DFT results

formula; space group; method; volume-specific absorption cross-section σ_abs/V of a small sphere in H₂O (400–700 nm) [μm²/μm³]; volume-specific absorption cross-section σ_abs/V of a small sphere in H₂O (700–1350 nm) [μm²/μm³]
Mg3Pd2Ga; P4/mmm, no. 123; r2SCAN meta-GGA; 19; 2.7
Ta4Nb3Mn; P4/mmm, no. 123; r2SCAN meta-GGA; 13; 4.5